Simulation summary

According to DFT (PBEsol), a (0001) film of Fe2Co2Ge (about 12 Å thick (on the ordered crystal's own axes)) has a D(E) averaged from about 0.2 eV below to about 0.2 eV above E_F of 0.627 states/eV per atom, a spin polarization near the Fermi level of -16.21 % and a maximum local spin moment of 2.880 μB.
At the MS-PBEl level, orthorhombic PbV3 [Cmcm] shows a D(E) averaged from about 0.2 eV below to about 0.2 eV above E_F of 0.741 states/eV per atom.
According to PBEsol+SOC, tetragonal CaLaPrZn [I4/mmm] has a D(E) averaged from about 0.2 eV below to about 0.2 eV above E_F of 2.903 states/eV per atom, a maximum local spin moment of 2.082 μB and a maximum absolute local orbital moment of 1.664 μB.
At the DFT (PBEsol) level, CaCo2O6 [P-31m] (+2.25% uniaxial strain along [11-20], other dimensions held) shows a D(E) averaged from about 0.2 eV below to about 0.2 eV above E_F of 0.550 states/eV per atom, a spin polarization near the Fermi level of -94.95 %, a maximum local spin moment of 1.125 μB, a strain energy per atom of 4.191 meV atom⁻¹ and a uniaxial tensile stress (negative in compression) of 5.291 GPa.
According to DFT (PBEsol), monoclinic ordered Sn0.5Ge0.5 [C2/m] (+0.8% biaxial strain in the (001) plane) has a D(E) averaged from about 0.2 eV below to about 0.2 eV above E_F of 0.044 states/eV per atom, a strain energy per atom of 0.950 meV atom⁻¹ and a ⟨σ_∥⟩ (tension positive) of 0.750 GPa.
At the r2SCAN meta-GGA level, trigonal Cu3Pt2Ti5 [P3m1] shows a D(E) averaged from about 0.2 eV below to about 0.2 eV above E_F of 0.802 states/eV per atom.
According to optB88-vdW, tetragonal ordered Cs0.5Rb0.5CdBi [P4mm] (on the lattice of CsRbMg2Bi2) has a D(E) averaged from about 0.2 eV below to about 0.2 eV above E_F of 0.135 states/eV per atom.
According to PBEsol+SOC, Ti3IrRh2 [P4/mmm] has a D(E) averaged from about 0.2 eV below to about 0.2 eV above E_F of 1.135 states/eV per atom.
At the optB88-vdW level, RbPtF6 [R-3m] (remark: doubtful: the cell's symmetry or starting geometry may have kept it from a lower structure) shows a D(E) averaged from about 0.2 eV below to about 0.2 eV above E_F of 1.440 states/eV per atom.
At the DFT (PBEsol) level, Ti2Al3 [P4/m] shows a D(E) averaged from about 0.2 eV below to about 0.2 eV above E_F of 0.616 states/eV per atom, a G_VRH of 83.01 GPa, an isotropic Young's modulus in the Voigt–Reuss–Hill (VRH) scheme of 201.2 GPa, an elastic constant C11 of 211.2 GPa, an elastic constant C12 of 62.98 GPa and an elastic constant C13 of 79.02 GPa.
According to DFT-LDA, InVSe2 [P-6m2] has a D(E) averaged from about 0.2 eV below to about 0.2 eV above E_F of 0.558 states/eV per atom and an average electron speed at the Fermi level of 3.508 10⁵ m/s.
At the vdW-DF-C09 level, tetragonal Cu3Sc2Zr [P4/mmm] shows a D(E) averaged from about 0.2 eV below to about 0.2 eV above E_F of 0.950 states/eV per atom.
According to DFT (PBEsol), cubic HgS (mercury sulfide) [Pm-3m] (on the lattice of PbS) has a D(E) averaged from about 0.2 eV below to about 0.2 eV above E_F of 1.216 states/eV per atom and an average electron speed at the Fermi level of 3.723 10⁵ m/s.
At the WC level, trigonal BrMgO6Tl [P312] shows a D(E) averaged from about 0.2 eV below to about 0.2 eV above E_F of 0.524 states/eV per atom.
At the AM05 level, Nb7Pb [I4/mmm] shows a D(E) averaged from about 0.2 eV below to about 0.2 eV above E_F of 1.163 states/eV per atom.
According to WC, tetragonal Mo2Si [P4/nmm] (on the lattice of Ti2Si) has a D(E) averaged from about 0.2 eV below to about 0.2 eV above E_F of 0.765 states/eV per atom.
At the r2SCAN meta-GGA level, Ca2TaHfO6 [R3] shows a D(E) averaged from about 0.2 eV below to about 0.2 eV above E_F of 0.294 states/eV per atom.
According to WC, trigonal Fe2Pt7 [P-31m] has a D(E) averaged from about 0.2 eV below to about 0.2 eV above E_F of 0.891 states/eV per atom, a spin polarization near the Fermi level of -22.82 % and a maximum local spin moment of 3.183 μB.
At the PBEsol+SOC level, cubic AlGePt [F-43m] shows a D(E) averaged from about 0.2 eV below to about 0.2 eV above E_F of 0.323 states/eV per atom and an average electron speed at the Fermi level of 8.627 10⁵ m/s.
At the AM05+U level, rhombohedral CuF6Mo [R-3] shows a D(E) averaged from about 0.2 eV below to about 0.2 eV above E_F of 0.787 states/eV per atom, a spin polarization near the Fermi level of 100 % and a maximum local spin moment of 1.035 μB.
According to r2SCAN meta-GGA, the (11-20) face of trigonal In2MgRh3 [P-3m1] (8.9 Å film) has a D(E) averaged from about 0.2 eV below to about 0.2 eV above E_F of 0.497 states/eV per atom.
In experiments on unstrained Al3Np (AuCu3 type, Pm-3m), the ordered moment is 1.2 μB (for Np, neutron diffraction or Mössbauer). According to HSE06 hybrid DFT, cubic Al3Np [Pm-3m] (+3% uniaxial strain along [110]) (remark: not the ground state) has a D(E) averaged from about 0.2 eV below to about 0.2 eV above E_F of 0.358 states/eV per atom, a spin polarization near the Fermi level of -13.86 %, a maximum local spin moment of 3.625 μB, a strain energy per atom of -112.3 meV atom⁻¹ and a uniaxial tensile stress (negative in compression) of 1.740 GPa.
According to PBEsol+SOC, tetragonal Ag2SrY [P4/mmm] (on the lattice of SrCaAg2) (remark: doubtful: the average over energy may be far from the value at the Fermi level itself, and can even change the other way) has a D(E) averaged from about 0.2 eV below to about 0.2 eV above E_F of 0.861 states/eV per atom.
According to DFT (PBEsol), the (110) face of tetragonal AuFe2Pd3 [P4/mmm] (7.7 Å film) has a D(E) averaged from about 0.2 eV below to about 0.2 eV above E_F of 0.812 states/eV per atom and a maximum local spin moment of 3.185 μB.